First-principles data

Pb4ZrTi3O12 (I4mm), zirconium on the titanium site, 2a site (0, 0, 0.77), most favorable growth conditions for the defect | r2SCAN with HSE06 band edges | formation energy in the +2 charge state with the Fermi level at the valence band maximum: 0.89 eV | formation energy in the 0 charge state with the Fermi level at the valence band maximum: 0.00 eV